tetragonal PdCrTiO6 (palladium chromium titanium oxide) (P42nm), at 600 K / r²SCAN / lattice thermal conductivity within one 100 nm grain (a): 3.0 W/(m K) / lattice thermal conductivity within one 100 nm grain (b): 3.0 W/(m K) / lattice thermal conductivity within one 100 nm grain (c): 2.4 W/(m K)
trigonal Cr4V2O9 (chromium vanadium oxide) (P-3c1), at 300 K / r²SCAN+U / lattice thermal conductivity within one 100 nm grain (a): 12 W/(m K) / lattice thermal conductivity within one 100 nm grain (b): 12 W/(m K) / lattice thermal conductivity within one 100 nm grain (c): 11 W/(m K)
monoclinic MnCrVS4 (manganese chromium vanadium sulfide) (Cm), at 600 K / r²SCAN / lattice thermal conductivity within one 100 nm grain (a): 1.4 W/(m K) / lattice thermal conductivity within one 100 nm grain (b): 1.8 W/(m K) / lattice thermal conductivity within one 100 nm grain (c): 1.4 W/(m K)
monoclinic LiBa2B5O10 (P21/m), at 300 K / r²SCAN / lattice thermal conductivity within one 100 nm grain (a): 2.7 W/(m K) / lattice thermal conductivity within one 100 nm grain (b): 1.0 W/(m K) / lattice thermal conductivity within one 100 nm grain (c): 1.3 W/(m K)
monoclinic MgB2O4 (magnesium metaborate) (C2/c), at 300 K / r²SCAN / lattice thermal conductivity within one 100 nm grain (a): 10 W/(m K) / lattice thermal conductivity within one 100 nm grain (b): 14 W/(m K) / lattice thermal conductivity within one 100 nm grain (c): 20 W/(m K)
orthorhombic Ba3SrSi2 (barium strontium silicide) (Pmc21), at 300 K / r²SCAN / lattice thermal conductivity within one 100 nm grain (a): 0.73 W/(m K) / lattice thermal conductivity within one 100 nm grain (b): 0.63 W/(m K) / lattice thermal conductivity within one 100 nm grain (c): 0.73 W/(m K)
Al2SbTe4 (P4/nnc), at 600 K / r²SCAN+rVV10 / lattice thermal conductivity within one 100 nm grain (a): 0.54 W/(m K) / lattice thermal conductivity within one 100 nm grain (b): 0.54 W/(m K) / lattice thermal conductivity within one 100 nm grain (c): 0.94 W/(m K)
monoclinic NiAu2GeO4 (P2/m), at 300 K / r²SCAN+U / lattice thermal conductivity within one 100 nm grain (a): 10 W/(m K) / lattice thermal conductivity within one 100 nm grain (b): 13 W/(m K) / lattice thermal conductivity within one 100 nm grain (c): 9.8 W/(m K)
benitoite-type BaTiSi3O9, at 300 K / r²SCAN / lattice thermal conductivity within one 100 nm grain (a): 1.9 W/(m K) / lattice thermal conductivity within one 100 nm grain (b): 1.9 W/(m K) / lattice thermal conductivity within one 100 nm grain (c): 3.8 W/(m K)
ScInIrO6 (P-31c), at 300 K / r²SCAN / lattice thermal conductivity within one 100 nm grain (a): 5.7 W/(m K) / lattice thermal conductivity within one 100 nm grain (b): 5.7 W/(m K) / lattice thermal conductivity within one 100 nm grain (c): 5.1 W/(m K)
CuZnF6 (R-3), at 300 K / r²SCAN (remark: metallic, and in good metals electrons carry most of the heat; the lattice part leaves out scattering by electrons, so may be too high) / lattice thermal conductivity within one 100 nm grain (a): 4.0 W/(m K) / lattice thermal conductivity within one 100 nm grain (b): 4.0 W/(m K) / lattice thermal conductivity within one 100 nm grain (c): 5.6 W/(m K)
FePdSbO6 (P-31c), at 600 K / r²SCAN+U / lattice thermal conductivity within one 100 nm grain (a): 4.8 W/(m K) / lattice thermal conductivity within one 100 nm grain (b): 4.8 W/(m K) / lattice thermal conductivity within one 100 nm grain (c): 4.0 W/(m K)